Calculated properties

Crystal, Method, Valence band discontinuity ΔEv (positive if higher in Sr2GeSe4) [eV], Conduction band discontinuity ΔEc (positive if higher in Sr2GeSe4) [eV]
ScNbO4(110) (P2/c) covered by Sr2GeSe4(010) (Ama2), r²SCAN+rVV10 with HSE06 band edges, 2.95, 0.451